Task: estimate the DFT-r2SCAN result for hexagonal Y-Pd-Pt-In compound YPdPtIn [P6₃mc, no. 186] (remark: metallic, and in good metals electrons carry most of the heat).
Answer: bulk over shear modulus 3.22, longitudinal sound speed 4.07 km/s, transverse sound speed 1.91 km/s, mean sound speed 2.15 km/s, Debye temperature 235 K and minimum lattice thermal conductivity 0.59 W/(m K)

Q: What does DFT-r2SCAN give for tetragonal Dy-Pd-Cd compound Dy₂Pd₂Cd [P4/mbm, no. 127] (remark: metallic, and in good metals electrons carry most of the heat)?
A: The bulk over shear modulus is 2.86, the longitudinal sound speed is 3.64 km/s, the transverse sound speed is 1.78 km/s, the mean sound speed is 2.00 km/s, the Debye temperature is 214 K and the minimum lattice thermal conductivity is 0.52 W/(m K).

Task: estimate the DFT-r2SCAN result for monoclinic Mg-Ir-Pt compound Mg₈IrPt₂ [C2/m, no. 12] (remark: metallic, and in good metals electrons carry most of the heat).
Answer: bulk over shear modulus 2.52, longitudinal sound speed 3.89 km/s, transverse sound speed 1.98 km/s, mean sound speed 2.22 km/s, Debye temperature 252 K and minimum lattice thermal conductivity 0.63 W/(m K)

Task: estimate the r2SCAN+rVV10 result for La8SbAs3Te4 [R-3m] (remark: metallic, and in good metals electrons carry most of the heat).
Answer: bulk over shear modulus 1.82, longitudinal sound speed 4.17 km/s, transverse sound speed 2.35 km/s, mean sound speed 2.61 km/s, Debye temperature 244 K and minimum lattice thermal conductivity 0.49 W/(m K)

Task: estimate the DFT-r2SCAN result for rutile GeO₂ [P4₂/mnm, no. 136].
Answer: bulk over shear modulus 1.69, longitudinal sound speed 8.50 km/s, transverse sound speed 4.89 km/s, mean sound speed 5.43 km/s, Debye temperature 768 K and minimum lattice thermal conductivity 2.3 W/(m K)
Measurements on it find a longitudinal speed of sound of 8.56 km/s (rutile, 298 K), a transverse speed of sound of 4.902 km/s (rutile, 293 K, Hill average of single-crystal elastic constants, ultrasonic pulse) and a Debye temperature of 870 K (tetragonal).

Task: estimate the DFT-r2SCAN result for ScNi5Ga7 [Imm2] (remark: metallic, and in good metals electrons carry most of the heat).
Answer: bulk over shear modulus 2.00, longitudinal sound speed 5.49 km/s, transverse sound speed 3.01 km/s, mean sound speed 3.35 km/s, Debye temperature 420 K and minimum lattice thermal conductivity 1.1 W/(m K)

Q: What does DFT-r2SCAN give for cubic Sc-Ru-Pd-In compound ScRuPdIn [F4̄3m, no. 216] (remark: metallic, and in good metals electrons carry most of the heat)?
A: The bulk over shear modulus is 2.35, the longitudinal sound speed is 5.13 km/s, the transverse sound speed is 2.68 km/s, the mean sound speed is 2.99 km/s, the Debye temperature is 349 K and the minimum lattice thermal conductivity is 0.89 W/(m K).

Task: estimate the DFT-r2SCAN result for Ca2AgAu [Pmc21] (remark: metallic, and in good metals electrons carry most of the heat).
Answer: bulk over shear modulus 2.40, longitudinal sound speed 3.41 km/s, transverse sound speed 1.76 km/s, mean sound speed 1.97 km/s, Debye temperature 199 K and minimum lattice thermal conductivity 0.44 W/(m K)

Q: What does DFT-r2SCAN give for monoclinic Co-Al compound Co₆Al₁₉ [C2/m, no. 12] (remark: metallic, and in good metals electrons carry most of the heat)?
A: The bulk over shear modulus is 1.81, the longitudinal sound speed is 7.43 km/s, the transverse sound speed is 4.19 km/s, the mean sound speed is 4.66 km/s, the Debye temperature is 574 K and the minimum lattice thermal conductivity is 1.5 W/(m K).

Task: estimate the DFT-r2SCAN result for monoclinic Sr₂(O₂)F₂ [C2/m, no. 12].
Answer: bulk over shear modulus 2.27, longitudinal sound speed 5.29 km/s, transverse sound speed 2.79 km/s, mean sound speed 3.12 km/s, Debye temperature 372 K and minimum lattice thermal conductivity 0.97 W/(m K)

Q: What does DFT-r2SCAN give for CaLaPt2In4 [Amm2] (remark: metallic, and in good metals electrons carry most of the heat)?
A: The bulk over shear modulus is 2.51, the longitudinal sound speed is 3.67 km/s, the transverse sound speed is 1.87 km/s, the mean sound speed is 2.10 km/s, the Debye temperature is 219 K and the minimum lattice thermal conductivity is 0.51 W/(m K).

Q: What does r2SCAN+U give for Ce7O12 [R-3] (remark: metallic, and in good metals electrons carry most of the heat)?
A: The bulk over shear modulus is 2.45, the longitudinal sound speed is 5.88 km/s, the transverse sound speed is 3.02 km/s, the mean sound speed is 3.38 km/s, the Debye temperature is 402 K and the minimum lattice thermal conductivity is 1.1 W/(m K).